Simulation summary

compound  symmetry  theory  result
Ti  Fm-3m  DFT (PBE)  conventional cell volume 69.19 Å³; number of atoms in the cell 4
cubic Sn₂₆Ni₂₇Zr₂₆Sb  F4̄3m, #216  r2SCAN meta-GGA  cell volume V (Z = 4) 6160 Å³; volume per atom 19.25 Å³
rhombohedral Ga₃AlMg₂O₈  R3̄m, #166  MS1  unit-cell volume (hexagonal axes) 430.0 Å³; number of formula units Z 3
In3AlP2As2  Pm  PET-OMAD-S (machine-learned potential)  volume of the conventional unit cell 203.2 Å³; number of formula units Z 1
hexagonal Pt₂Co  P6̄2m, #189  DFT (PBEsol)  cell volume 123.8 Å³; number of formula units Z 3
monoclinic Co₃MgO₆  C2/m, #12  r2SCAN meta-GGA  unit cell volume 193.6 Å³; number of atoms in the cell 20; volume per atom 9.680 Å³
triclinic Mo₃Fe₂O₁₂  P1̄, #2  r²SCAN+U  unit-cell volume (34 atoms) 503.9 Å³; volume per atom 14.82 Å³
KNaNb2Te4  P-3m1  r²SCAN+rVV10  unit cell volume 211.4 Å³; number of formula units Z 1
orthorhombic Ga₃In₅As₈  Pmm2, #25  r2SCAN meta-GGA  conventional cell volume 420.3 Å³; number of atoms in the cell 16
CdB2O4  Cccm  r2SCAN meta-GGA  cell volume 262.6 Å³; number of atoms in the cell 28
monoclinic PuTl₃Na₂O₆  C2/m, #12  r²SCAN+U  unit-cell volume 397.0 Å³; number of atoms in the cell 24; volume per atom 16.54 Å³
trigonal Pb₂NaKAs₂  P3m1, #156  r²SCAN+rVV10  conventional cell volume 181.0 Å³; number of atoms in the cell 6
monoclinic Sn₄Ni₃  C2/m, #12  B3LYP  unit cell volume 261.0 Å³; number of formula units Z 2
CaPtIn5  P4/mmm  r2SCAN meta-GGA  volume of the unit cell (Z = 1) 166.2 Å³; volume per atom 23.74 Å³
monoclinic NbTaO₅  P2/m, #10  DFT (PBEsol)  volume of the conventional unit cell (14 atoms) 192.7 Å³
hexagonal Na₃As  P6₃/mmc, #194  r2SCAN meta-GGA  unit cell volume (8 atoms) 197.4 Å³
CrVO4-type InPO₄  Cmcm, #63  r²SCAN+rVV10  volume of the conventional unit cell 287.3 Å³; number of formula units Z 4
rhombohedral Sc₃TiB₄O₁₂  R32, #155  DFT (PBE)  unit-cell volume (hexagonal axes, Z = 3) 616.8 Å³
BaZnSn  Cmcm  DFT (PBEsol)  unit cell volume 365.1 Å³; number of formula units Z 4
TiPb2TaO6  Pmm2  DFT (PBE)  volume of the conventional unit cell 131.5 Å³; number of atoms in the cell 10
trigonal Fe₂PbCl₆  P3̄1m, #162  MACE-MPA-0 (machine-learned potential)  cell volume V 227.1 Å³; number of formula units Z 1; volume per atom 25.24 Å³
monoclinic TiCoNa₂O₄  P2/c, #13  r2SCAN meta-GGA  conventional cell volume 168.2 Å³; number of formula units Z 2
Ni3Si  Pm-3m  OFR2  cell volume 41.40 Å³; number of formula units Z 1
CsRbMgMnF6  Pmmm  DFT (PBEsol)  unit-cell volume (10 atoms) 146.7 Å³